First-principles data

DFT (r2SCAN) predicts that SrMg2Ni9 in R-3m has a unit-cell volume (hexagonal axes) of 483.5 Å³ and a number of atoms in the cell of 36.